First-principles data

crystal & space group & case & functional & remark & result & expt. \\
\hline
InAlAs (In fraction 0.75)/In$_{0.5}$Al$_{0.5}$As$_{0.125}$P$_{0.875}$ on InP(001) & - & - & HSE06 + spin-orbit coupling & - & valence-band offset (In$_{0.75}$Al$_{0.25}$As minus In$_{0.5}$Al$_{0.5}$As$_{0.125}$P$_{0.875}$) 0.421 eV; calculated band gap of In$_{0.75}$Al$_{0.25}$As 0.878 eV; calculated band gap of In$_{0.5}$Al$_{0.5}$As$_{0.125}$P$_{0.875}$ 1.804 eV & - \\
NdPdAs & P63/mmc & - & r2SCAN & - & shear modulus μ 43.5 GPa; elastic modulus (E) 115 GPa; Poisson's ratio (μ) 0.32; crystal density 8.39 g cm⁻³; K 101 GPa; universal anisotropy 0.19 & - \\
CoAuS$_{2}$ & R$\bar{3}$m & - & r2SCAN & - & EFG V$_{zz}$ (Co) 3.87 ×10²¹ V/m²; asymmetry parameter of the electric field gradient at Co 0.00; Co quadrupolar coupling magnitude 39.3 MHz; position of the highest-frequency peak in the cobalt NQR spectrum 8.42 MHz; EFG V$_{zz}$ (S) 4.50 ×10²¹ V/m²; asymmetry parameter of the electric field gradient at S 0.00 & - \\
MgInF3 & C2/m & electrons & r²SCAN + spin-orbit coupling & - & absolute Seebeck coefficient S(T = 600 K) at doping level N = 1e+18 cm⁻³ -680 uV/K; absolute Seebeck coefficient S(T = 600 K) at doping level N = 1e+19 cm⁻³ -482 uV/K; absolute Seebeck coefficient S(T = 600 K) at doping level N = 1e+20 cm⁻³ -287 uV/K; absolute Seebeck coefficient S(T = 600 K) at doping level N = 1e+21 cm⁻³ -109 uV/K & - \\
CeSnO4 & P4/mmm & -1.5% biaxial strain in the (001) plane & HSE06 & - & lowest zone-centre optic mode frequency (negative when imaginary) -275.2 1/cm & - \\
Bi2GeO5 & Cmc21 & +3% biaxial strain in the (001) plane, other dimensions held & HSE06 & - & calculated bandgap energy 3.8 eV & Bi2GeO5 (orthorhombic, Cmc21): optical gap = 3.35 eV (powder, nanostructure, from absorption edge near 370 nm, nanosheet microflowers, UV-vis diffuse reflectance) \\
BaSr$_{4}$Be$_{2}$TiN$_{6}$ & P4/nmm & - & a learned potential, on slabs that it relaxed and DFT didn't & - & ⟨γ⟩_Wulff (MLIP-relaxed slabs, not DFT-relaxed) 0.75 J/m²; relative area of the predominant {hkl} family on the equilibrium crystal shape (ECS), from MLIP-optimized slabs without DFT reoptimization 46 %; flatness of the equilibrium crystal shape from slabs relaxed with a machine-learning potential rather than DFT 1.72; equilibrium crystal shape (ECS) elongation from MLFF-relaxed slabs without DFT relaxation 1; Wulff shape sphericity (MLIP-relaxed slabs, no DFT relaxation) 0.82 & - \\
Y3TaO7 & C2221 & - & r2SCAN & without LO-TO splitting & highest Γ-point phonon frequency 893 1/cm & - \\